Computed values

Crystal, Symmetry, Method, Volume of the unit cell (9 atoms) [Å³]
triclinic Na₂(NO₂)(NO₃), P1, PBEsol, 124.3